First-principles data

With r2SCAN+rVV10 with HSE06 band edges, we obtain for the hexagonal PbI2(0001) [4H polytype]/rhombohedral MgB9N(0001) interface a valence band offset (PbI2 relative to MgB9N) of -1.08 eV and a conduction band offset (PbI2 relative to MgB9N) of -1.23 eV. With r2SCAN+rVV10 with HSE06 band edges, we obtain for the cubic CuBr(110)/cubic ZnSe(110) interface (remark: not checked against measurements) a valence band offset (CuBr relative to ZnSe) of 0.37 eV and a conduction band offset (CuBr relative to ZnSe) of 0.21 eV.